Calculated properties

CsNdHgSe3 [Cmcm] / r2SCAN+rVV10 (remark: without LO-TO splitting) / highest zone-center phonon 191 cm⁻¹
monoclinic cesium chloride CsCl2 [C2/m] / PBE0 (remark: without LO-TO splitting) / highest zone-center phonon 441 cm⁻¹
chalcopyrite copper aluminum disulfide, electron carriers / r2SCAN+SOC / highest power factor over relaxation time (300 K) 9.6 ×10¹⁰ W/(m K² s) / highest power factor over relaxation time (600 K) 30 ×10¹⁰ W/(m K² s) / highest power factor over relaxation time (900 K) 55 ×10¹⁰ W/(m K² s)
rhombohedral lanthanum gallate / DFT-r2SCAN / lattice thermal conductivity along a at 300 K by the Boltzmann equation in r2SCAN 3.11 W/(m K) / lattice thermal conductivity along b at 300 K by the Boltzmann equation in r2SCAN 3.11 W/(m K) / lattice thermal conductivity along c at 300 K by the Boltzmann equation in r2SCAN 4.09 W/(m K) / free path beyond which half of the heat is carried at 300 K by the Boltzmann equation in r2SCAN 2.9 nm / mean lattice thermal conductivity with one isotope of each element at 300 K by the Boltzmann equation in r2SCAN 3.44 W/(m K) / share of the heat-carrying phonons' scattering that is by four-phonon collisions at 300 K by the Boltzmann equation in r2SCAN 18.3 %
monoclinic zirconium titanium nitride ZrTi3N3(001) [Cm] / DFT-PBEsol / surface energy 2.29 J/m²
cubic sodium iridium cadmium hydride NaIrCdH6 [F-43m] / DFT-r2SCAN / electrons per atom (filled shells, Ir 5d) 8.2 / band centre from the valence band top (filled shells, Ir 5d) -1.51 eV / electrons per atom (filled shells, Cd 4d) 10 / band centre from the valence band top (filled shells, Cd 4d) -6.97 eV / electrons per atom (filled shells, H 1s) 1.3 / band centre from the valence band top (filled shells, H 1s) -2.62 eV
monoclinic Sc2Se2S [C2/m] / DFT-r2SCAN / calculated least direct gap 1.78 eV
Os(0001)/ZrO2(110) (polar orthorhombic hafnia type) stack / r2SCAN+rVV10 (remark: this method failed a lab check: a work of adhesion's change between two substrates) / work of separation 1.95 J/m² / work of adhesion (at most twice the metal's surface energy) 1.95 J/m² / contact angle 118 degrees